SOGGA11 run on F2 I1 Na3 (P-3m1) finished: volume = 21.7 Å³/atom
r2SCAN+U run on Mn1 O4 P1 Rb1 (P2₁) finished: volume = 16.0 Å³/atom
DFT (PBEsol) run on Al4 Ni1 Rh1 (I422) finished: volume = 14.7 Å³/atom
DFT (r2SCAN) run on S2 Sn1 Ti1 (R-3m) finished: volume = 21.2 Å³/atom
r2SCAN+U run on TlBi2FeO6 (P21/c) finished: volume = 13.4 Å³/atom
SevenNet-0 (machine-learned potential) run on RuCoNi (P3m1) finished: volume = 12.2 Å³/atom
r2SCAN+rVV10 run on O1 Rb1 Te2 Zr2 (Amm2) finished: volume = 28.2 Å³/atom
DFT (r2SCAN) run on Be1 F30 Mg4 Si5 (P1) finished: volume = 11.0 Å³/atom
BLYP run on Cu1 Ga1 O6 Si2 (R3), ε_biax = -1% in the (0001) plane finished: volume = 9.6 Å³/atom
DFT-LDA run on La1 Li2 Te4 Y1 (P2/m) finished: volume = 27.9 Å³/atom
r2SCAN+rVV10 run on C₁₄H₁₈O₂ (P-1) finished: volume = 7.8 Å³/atom
PET-OMAD-S+D3(BJ) (machine-learned potential) run on Al2 B1 In1 N4 (P-42m), at 2.5 GPa finished: volume = 10.0 Å³/atom
SG4 run on FrRbS4 (C2/m) finished: volume = 29.5 Å³/atom
DFT (PBEsol) run on C1 Pb1 Y3 (Pm-3m) finished: volume = 22.9 Å³/atom
DFT (PBEsol) run on W1 Zr8 (I4/mmm) finished: volume = 21.2 Å³/atom
MACE-MPA-0 (machine-learned potential) run on Pt3CuAl2 (P3m1) finished: volume = 14.8 Å³/atom
DFT (r2SCAN) run on Mo1 Rh1 Ti2 (P4/mmm), P4/mmm configuration, 67% heteroatomic pairs finished: volume = 15.1 Å³/atom
DFT (r2SCAN) run on CoNiP (P4/nmm) finished: volume = 10.7 Å³/atom
DFT (r2SCAN) run on Na3SmTb2S6 (C2/m) finished: volume = 23.1 Å³/atom
DFT (r2SCAN) run on LiSrGa (I4/mmm) finished: volume = 26.3 Å³/atom
PET-MAD-S 1.6 (machine-learned potential) run on Nb1 Si6 V1 W1 (Fmm2) finished: volume = 13.4 Å³/atom
DFT (r2SCAN) run on Al2 Sr1 Zn2 (I4/mmm) finished: volume = 20.3 Å³/atom
DFT (r2SCAN) run on C1 In2 Te1 (I-42d) finished: volume = 24.4 Å³/atom
WC run on Ir1 Na1 S2 (P-3m1) finished: volume = 17.9 Å³/atom